Calculated properties

With r2SCAN+rVV10 with HSE06 band edges, we obtain for the tetragonal Zr3GeO8(001)/rhombohedral BaGeF6(10-10) interface a valence offset (film less substrate) of 2.53 eV and a conduction offset (film less substrate) of -0.31 eV.